Ni3Cu4Zn [C2/m]
functional: DFT (r2SCAN)
unit cell volume (Z = 2): 178.9 Å³

Cu2 Se2 Tl1 [I4/mmm]
functional: DFT (r2SCAN)
volume of the conventional unit cell (10 atoms): 212.8 Å³
volume per atom: 21.28 Å³

Pb2 Sb2 Sr1 [P-3m1]
functional: hybrid DFT (HSE06)
conventional cell volume: 184.1 Å³
number of atoms in the cell: 5

Na1 Sn1 [P4/mmm]
functional: revPBE
cell volume V (Z = 1): 55.70 Å³

Fe5 Ga1 [Cmmm]
functional: DFT (r2SCAN)
unit cell volume: 144.9 Å³
number of formula units Z: 2
volume per atom: 12.08 Å³

Al1 Au2 Ga3 Ti2 [Fmmm]
functional: DFT-PBEsol
cell volume: 502.1 Å³
number of formula units Z: 4
volume per atom: 15.69 Å³

Nb1 Ru4 Ta2 W1 [P4mm]
functional: DFT-PBEsol
cell volume: 122.6 Å³
number of atoms in the cell: 8
volume per atom: 15.32 Å³

Cu2 Nb1 [P6/mmm]
functional: TPSS
unit cell volume (3 atoms): 40.64 Å³